Simulation summary

r2SCAN+rVV10 predicts that rhombohedral NaSe₂Y [R-3m] has a m*_DOS (electrons) of 1.4 m_e, a conduction-band effective DOS at 300 K of 3.9e+19 per cm³, an energy of the next conduction band above the lowest one of 2.29 eV, a hole mass of 0.82 m_e, a hole DOS mass mdh of 1.6 m_e and an effective density of states in the valence band at 300 K of 4.9e+19 per cm³.
r2SCAN+U gives clinopyroxene Ge₂LiO₆V a ΔE to next VB (same spin) of 0.00 eV.
r2SCAN gives tetragonal GaNbPd₆ [P4/mmm] a principal EFG component Vzz at the Nb site of 1.53 ×10²¹ V/m², an EFG asymmetry parameter η at the Nb site of 0.00, a Nb quadrupolar coupling constant CQ (absolute value) of 11.8 MHz, a frequency of the uppermost Nb NQR line of 1.97 MHz, a principal EFG component Vzz at the Ga site of 0.28 ×10²¹ V/m² and an EFG asymmetry parameter η at the Ga site of 0.00.
r2SCAN predicts that LaY9Si8 [P21] has a La 5d projected DOS at the Fermi level (states/eV per La atom) of 0.94, a La 4f projected DOS at the Fermi level (states/eV per La atom) of 0.088, an Y 4d projected DOS at the Fermi level (states/eV per Y atom) of 0.97 and a Si 3p projected DOS at the Fermi level (states/eV per Si atom) of 0.20.